Simulation summary

At the r²SCAN+D3(BJ) level, triclinic Bi4Ga3InS4 [P1] shows a unit cell volume of 334.3 Å³, a number of atoms in the cell of 12 and a volume per atom of 27.86 Å³.
At the r2SCAN level, triclinic GaPdTe4 [P-1] (remark: doubtful: this method may have relaxed the cell to another structure than the given one) shows a conventional cell volume (6 atoms) of 156.2 Å³.
According to SevenNet-0 (machine-learned potential), rock-salt CaO [Fm-3m] has a conventional cell volume of 113.3 Å³ and a number of atoms in the cell of 8.
At the PET-OMAD-S (machine-learned potential) level, monoclinic ordered Sn0.4Ge0.6 [C2/m] shows a unit cell volume of 544.9 Å³ and a number of atoms in the cell of 20.
At the MACE-MPA-0 (machine-learned potential) level, trigonal SiNb2N3 [P-3m1] shows a unit cell volume of 60.73 Å³, a number of formula units Z of 1 and a volume per atom of 10.12 Å³.
At the LDA level, CsBrF [I4/mmm] shows a cell volume V (Z = 4) of 333.0 Å³.
At the HSE06 level, tetragonal Zn2SiO4 [I-42d] shows a unit cell volume of 321.5 Å³, a number of atoms in the cell of 28 and a volume per atom of 11.48 Å³.
At the PET-OMAD-S (machine-learned potential) level, Ta5Au [C2/m] shows a conventional cell volume of 210.1 Å³ and a number of atoms in the cell of 12.
At the CHGNet 0.3.0 (machine-learned potential) level, NiAs-type CrTe shows a conventional cell volume (4 atoms) of 92.80 Å³.
At the r2SCAN level, Lu2ZrO5 [C2/c] shows a conventional cell volume of 438.0 Å³, a number of atoms in the cell of 32 and a volume per atom of 13.69 Å³.
According to PET-OMat-S (machine-learned potential), trigonal Sr2H3I [P-3m1] has a cell volume V of 120.4 Å³ and a number of formula units Z of 1.
According to vdW-DF2, orthorhombic CdSrBaBr6 [Imm2] has a cell volume V of 648.9 Å³, a number of atoms in the cell of 18 and a volume per atom of 36.05 Å³.